Within r2SCAN+rVV10, KCaPS4 in P21/m is found to have an electron occupation of the 3p subshell per potassium atom of 6.0, a barycentre of the filled part of the K 3p band referenced to the valence band edge Ev of -12.90 eV, an electron occupation of the 3p subshell per phosphorus atom of 2.8, an electron occupation of the 3p subshell per sulfur atom of 4.8 and a barycentre of the filled part of the S 3p band referenced to the valence band edge Ev of -1.96 eV.
Within HSE06 + spin-orbit coupling, hole-type charge carriers in MgAl2Te4 in I-4 is found to have a S at carrier concentration 1e+18 cm⁻³ and T = 300 K of 540 uV/K, a S at carrier concentration 1e+19 cm⁻³ and T = 300 K of 343 uV/K, a S at carrier concentration 1e+20 cm⁻³ and T = 300 K of 161 uV/K and a S at carrier concentration 1e+21 cm⁻³ and T = 300 K of 50 uV/K.
Within HSE06, a v_{Ge} (q = 0) center in Li4Sr3Ge2N6 in C2/m (periodic cell with 45 atoms) is found to have a calculated widest gap in the density of states around EF of 1.166 eV, a calculated occupied-unoccupied gap of 0.000 eV, a net μ_spin per cell of 4 μB and a max. atomic spin moment ms of 0.744 μB.
Within r2SCAN+rVV10, FrPaTe3 in Pm-3m is found to have an effective mass of electrons of 7.80 m_e.
Within HSE06 + spin-orbit coupling, electron transport in α-SnS in Pnma is found to have a S at carrier concentration 1e+18 cm⁻³ and T = 600 K of -433 uV/K, a S at carrier concentration 1e+19 cm⁻³ and T = 600 K of -242 uV/K and a S at carrier concentration 1e+20 cm⁻³ and T = 600 K of -89 uV/K.
TaOBr2Cl in C2/m (at 300 K) was studied in r2SCAN+rVV10, where its 50% thermal conductivity accumulation frequency equals 84 1/cm and its 90% thermal conductivity accumulation frequency equals 634 1/cm.
VPt8 in I4/mmm was studied in r2SCAN (remark: metallic, and in good metals electrons carry most of the heat), where its bulk modulus divided by modulus of rigidity equals 3.07, its longitudinal wave velocity equals 4.44 km/s, its S-wave velocity VS equals 2.12 km/s, its average elastic wave velocity vm equals 2.38 km/s, its ΘD equals 288 K and its minimal lattice thermal conductivity (k_min) equals 0.79 W m⁻¹ K⁻¹.
KCrZrS4 in P2/m was studied in HSE06, where its calculated minimum direct energy gap equals 1.87 eV.
Fe2Ru2Pt4Ni5 in Cm was studied in r2SCAN+rVV10, where its net magnetic moment μ equals 1.11 μB per atom.
Within HSE06, GeVTe3 in R-3 is found to have a calculated bandgap energy of 0.90 eV.
The (0001) surface of MnPt3 in P63/mmc (4.5 Å thin film) was studied in HSE06, where its work function equals 5.09 eV.
Within r2SCAN0, CuHg(SeO3)2 in P21/c is found to have a local spin moment on Cu of 0.80 μB.